First-principles data

crystal; symmetry; system; experiment; method; remark; result
rhombohedral Ac2Ni2Br; #166; -; -; r2SCAN+rVV10; -; density of states at the Fermi level 0.76 per eV per atom
Ti3Se4 (10-10)/AgBr (110) Schottky contact; -; -; -; r2SCAN+rVV10 with HSE06 band edges; this method failed a lab check: a barrier's change between two metals on one substrate; "ΦBn 0.26 eV; ΦBp 1.68 eV"
orthorhombic WP; -; -; band gap 0 eV (B31, a metal, no gap); DFT (r2SCAN); -; bandgap calculated with spin–orbit coupling (SOC) 0.00 eV
ZrTaO4; P21/c; (11-1) surface, ending in O over ZrTaO2; -; DFT (r2SCAN); -; γ_surf 0.9 J/m^2
orthorhombic YZrAu6; #25; -; -; DFT (r2SCAN); -; "reflectivity at 450 nm 41 %; reflectivity at 550 nm 51 %; reflectivity at 633 nm 54 %; reflectivity at 650 nm 54 %"
hexagonal La6FeAl2; #189; -; -; DFT (r2SCAN); -; net magnetization 0.0 μB/atom
triclinic Ge7Si25; #1; electrons in the conduction band; -; r2SCAN+SOC; The undoped crystal's own electrons and holes change the coefficient by 10 μV/K or more up to 10¹⁹ per cm³ at 900 K, and the second set's often at heavier doping and lower temperature too. Those values hang on the gap, and on giving electrons and holes the same relaxation time. r2SCAN usually makes a gap too narrow. HSE06 gives these bands a gap of 1.04 eV; "Seebeck coefficient α for a doping density of 1e+18/cm³ at 600 K -590 uV/K; Seebeck coefficient α for a doping density of 1e+19/cm³ at 600 K -400 uV/K; Seebeck coefficient α for a doping density of 1e+20/cm³ at 600 K -211 uV/K; Seebeck coefficient α for a doping density of 1e+21/cm³ at 600 K -69 uV/K"
Ba2LaFeO6; Fm-3m; -; -; r2SCAN+U; -; "hull distance 39 meV per atom; density 6.32 g/cc"
Mg4MnTe4S; I-4; (132) surface; -; r2SCAN+rVV10; -; γ_surf 0.5 J/m^2
NH4WO3; P-4m2; -; -; r2SCAN, from the optical spectrum; -; intraband plasma frequency 5.18 eV
ScP5; P21/m; at 300 K; -; DFT (r2SCAN); -; "upper cut-off frequency enclosing 50% of the integrated spectral thermal conductivity κ(ω) for 100 nm grains 108 cm^-1; upper cut-off frequency enclosing 90% of the integrated spectral thermal conductivity κ(ω) for 100 nm grains 206 cm^-1"
MnGa2WO8; Cmmm; -; -; r2SCAN+U; -; "one-dimensional rms displacement of Mn atoms at 0 K 0.035 Å; one-dimensional rms displacement of Ga atoms at 0 K 0.038 Å; one-dimensional rms displacement of W atoms at 0 K 0.028 Å; one-dimensional rms displacement of O atoms at 0 K 0.052 Å"
monoclinic Sr2MgReO6; #12; -; -; DFT (r2SCAN); -; Fermi-level density of states g(EF) in the presence of SOC 0.30 per eV per atom
monoclinic GeSi3C3Sn; #8; -; -; PBEsol+D3(BJ); doubtful: it includes the strain energy of another functional's geometry; heat of formation 0.3 eV atom⁻¹
2H-CuAlO2; #194; electrons in the conduction band; -; PBEsol on HSE06 bands; -; "DOS effective mass including valley degeneracy at room temperature 0.80 m0; band-edge effective density of states at room temperature 1.8 ×10¹⁹ per cm³; model-predicted Seebeck coefficient α at a doping level of 1e18 cm⁻³ and T = 300 K -420 uV/K; calculated maximum power factor S²σ at room temperature 10 μW/(cm K²); ε_inf 4.70; static relative permittivity 8.5"
Fe3N; P6322; spins parallel; -; PBEsol+SOC; -; calculated bandgap energy 0.0 eV
trigonal Rb3Li2PuF9; #164; -; -; hybrid DFT (HSE06); -; calculated lowest direct bandgap 3.99 eV
rhombohedral SrGaSn5; #166; -; -; DFT (r2SCAN); -; volume 33 Å³ per atom
monoclinic Ba2SiOSe3; #11; -; -; hybrid DFT (HSE06); -; calculated bandgap energy 3.4 eV
tetragonal HfTiFe2; #123; -; -; DFT (r2SCAN); -; "interband ε2 at 0.5 eV 25; interband ε2 at 0.75 eV 23; interband ε2 at 1 eV 20; interband ε2 at 1.25 eV 18; interband ε2 at 1.5 eV 21; interband ε2 at 2 eV 34"
InGaAs2 (110) covered by Ru; -; -; -; r2SCAN with HSE06 band edges; "this method failed a lab check: a barrier's change between two contacts on one III–V crystal; this method failed a lab check: a barrier's change between two nitrides or other such compounds on Si or Ge"; "ΦBn -0.437 eV; ΦBp 0.956 eV"
trigonal AcGa(PO4)2; #147; -; -; r2SCAN shifted to the HSE06 gap; -; "RI at 589 nm (polarization ⊥ c) 1.74; refractive index for 589 nm light polarised parallel to the c-axis 1.75"
rhombohedral BaNiSi2; #166; -; -; DFT (r2SCAN); -; "average volume of barium atoms by Bader partitioning 27.3 Å3; average volume of nickel atoms by Bader partitioning 16.2 Å3; average volume of silicon atoms by Bader partitioning 19.4 Å3"
tetragonal Ni2PtIn; #139; -; -; DFT (r2SCAN); -; "nearest-neighbour Ni–In distance 2.65 Å; nearest-neighbour Ni–Pt distance 2.65 Å"